Calculated properties

Q: What does DFT-HSE06 give for O on N's site in Hf2N2S [P-3m1]?
A: The (+1/0) charge transition level above the VBM is 1.75 eV and the (+1/0) charge transition level below the CBM is 0.01 eV.

Task: estimate the DFT-r2SCAN result for V6Ga2N [I4/mmm].
Answer: elastic shear modulus 81.6 GPa, elastic modulus (E) 212 GPa, Poisson's ratio σ 0.30, volumetric mass density 6.66 g/cm^3, B 176 GPa and A_U 1.7

Q: What does r2SCAN+rVV10 with HSE06 band edges give for sulfur-site nitrogen in Pt2SnS6 [C2/m] (Wyckoff 4i, x = 0.33, y = 0, z = 0.9, growth conditions giving the defect its lowest formation energy)?
A: The formation energy (charge 0, Fermi level at VBM) is 3.44 eV and the formation energy (charge -1, Fermi level at VBM) is 4.49 eV.

Task: estimate the r2SCAN+U result for NiSnTeO6 [P-31c] (at 300 K).
Answer: percentage ratio of third-order to harmonic forces under classical thermal sampling 13, 100 × τ_4ph⁻¹/τ_total⁻¹ for heat-carrying modes 2 and coherences' conductivity κ_C as a percentage of total lattice thermal conductivity 2